First-principles data

Calculations on W$_3$NaSi$_6$ (P4/mmm) with r²SCAN+rVV10 yield an atomic volume of 15.2 Å³ per atom.